DFT results

| Compound | Symmetry | System | measured | Method | Remark | Result |
|---|---|---|---|---|---|---|
| Pt8NiW2 | C2/m, No. 12 | - | - | r²SCAN + spin-orbit coupling | - | orbital moments (spins along b, W) -0.003 μB |
| Nb5Ta2 | C2/m, No. 12 | - | - | r2SCAN | - | energy of formation 0.00 eV per atom |
| KYP4O12 | C2/c | - | - | r2SCAN | - | distance to the next valence band 0.01 eV |
| MgBiO2F | P4mm, No. 99 | mobile electrons | - | HSE06 + spin-orbit coupling | - | highest power factor over relaxation time (300 K) 2.6 ×10¹⁰ W/(m K² s); highest power factor over relaxation time (600 K) 7.2 ×10¹⁰ W/(m K² s); highest power factor over relaxation time (900 K) 13 ×10¹⁰ W/(m K² s) |
| C2/m TaAs2(20-1) on Pnma Sr3SiO(100) | - | - | - | r²SCAN+rVV10 with HSE06 band edges | this method failed a lab check: a barrier's change between two metals on one substrate | electron barrier 0.83 eV; hole barrier -0.14 eV |
| Zn3Ag4Zr2 | Fmmm, No. 69 | - | - | r2SCAN | - | resistivity times mean free path along worst axis 20.9 ×10⁻¹⁶ Ω m² |
| ordered LaP0.8As0.2 | Immm, No. 71 | (0 1 0) slab, 12.0 Å thick film | - | HSE06 | doubtful: it includes the strain energy of another functional's geometry | surface energy 0.63 J/m² |
| CuSrNaS2 | P2/c, No. 13 | - | - | r2SCAN | - | energy of formation -1.41 eV per atom |
| CuCo2V | Fm-3m, No. 225 | - | - | r²SCAN + spin-orbit coupling | - | orbital moments (spins along c, Co) 0.051 μB; orbital moments (spins along a, Co) 0.053 μB |
| Nb3Al/SiO2 interface | - | - | - | r²SCAN with HSE06 band edges | a learned potential made the glass; doubtful | hole barrier 5.35 eV |
| NiCoTi2 | Fm-3m, No. 225 | - | - | r2SCAN | - | density 6.61 g/cm³; energy above competing phases 50 meV/atom; cohesive energy 5.02 eV/atom; states at Fermi level 0.79 per eV per atom |
| Ga7AgCa2 | P-4m2, No. 115 | - | - | r2SCAN | - | states at the Fermi level 0.23 per eV per atom |
| Fe2MnGa | F-43m | - | - | r2SCAN | - | shear modulus 61.4 GPa; Young's modulus 162 GPa; Poisson ratio 0.32; density 7.82 g/cm³; hydrostatic bulk modulus 153 GPa; universal anisotropy index 4.2 |
| TlPtTa | F-43m, No. 216 | - | - | PET-OMat-S (machine-learned potential) | - | lowest optical phonon at the zone centre (negative if imaginary) 127.7 cm⁻¹ |
| CaYFeO4 | Cmc21 | - | - | r²SCAN+U | - | largest atomic moment 3.87 μB; magnetisation 0.00 T; lead of parallel spins over the best other order -205 meV per magnetic atom |
| C20H26CoF8N4O10 | P-1 | - | - | r²SCAN+rVV10 | - | other spins edge below the valence band top 0.66 eV; other spins edge above the conduction band bottom 0.92 eV |
| ThLiNH2 | P4/mmm, No. 123 | - | - | r2SCAN | - | density 8.25 g/cm³; cohesive energy 4.28 eV/atom; states at Fermi level 0.027 per eV per atom |
| Ta4CoCu3Al4 | Amm2 | at 5 GPa | - | EAM (force field) | - | volume 14.6 Å³ per atom |
| SnEu2O4 | Pbam, No. 55 | - | - | r²SCAN+U | - | Curie temperature 47 K; mean field temperature 69 K; Curie Weiss temperature 69 K; magnon bandwidth 9.5 meV; spin wave stiffness 10 meV Å²; exchange stiffness 0.58 pJ/m |
| Ga4Au3Ba | P4/mmm, No. 123 | - | - | r2SCAN | - | elastic constant (C11) 117 GPa; elastic constant (C12) 35.4 GPa; elastic constant (C13) 63.4 GPa; elastic constant (C33) 98.0 GPa; elastic constant (C44) 26.5 GPa; elastic constant (C66) 13.6 GPa |
| alpha-BiB3O6 | C2 | - | refractive index = 1.9518 (at 589 nm, greatest principal value) | HSE06 | of the electrons alone, at long wavelengths | refractive index 1.76; birefringence 0.156 |
| Nb12PtAu3 | Pmmm | - | - | r2SCAN | - | calculated band gap 0.00 eV |
| K2ZrI6O18 | R-3, No. 148 | - | - | r2SCAN | - | hole Frohlich coupling 7.32; mean longitudinal polar phonon 43 meV |
| ReLi5O5 | C2/m, No. 12 | - | - | r2SCAN | - | energy above hull 41 meV/atom; cohesive energy 4.71 eV/atom; density 4.86 g/cm³; formation energy with spin-orbit coupling -2.015 eV/atom |
| CuAlTeS | Cc | Te vacancy | - | r²SCAN with HSE06 band edges | - | zero phonon line (electron capture at charge 0) 1.26 eV; relaxation energy (electron capture at charge 0) 1.32 eV |
| C14H26N4 | P-1, No. 2 | - | - | r²SCAN+rVV10 | - | mean Bader basin volume (C) 8.1 Å³; mean Bader basin volume (H) 6.7 Å³; mean Bader basin volume (N) 11.6 Å³ |
| V3TaP2 | I4mm, No. 107 | - | - | PET-OMat-S (machine-learned potential) | - | bulk modulus 207 GPa |
| Cu3YP2 | P-3m1, No. 164 | - | - | r²SCAN+rVV10+SOC | - | energy of formation -0.67 eV per atom |
| Ag2AuPt | R-3m, No. 166 | - | - | PBEsol | - | volume 16.1 Å³ per atom |
| Fe2Zn2OTe3 | C222 | - | - | PBEsol | - | energy of formation -0.16 eV per atom |
| Bi3SbTe6 | P21/m, No. 11 | - | - | r2SCAN | - | electronic permittivity 20.84 |
| Nb2Zr3Ge3 | P63/mcm, No. 193 | - | - | r2SCAN | - | elastic constant (C11) 256 GPa; elastic constant (C12) 141 GPa; elastic constant (C13) 51.9 GPa; elastic constant (C33) 330 GPa; elastic constant (C44) 65.1 GPa |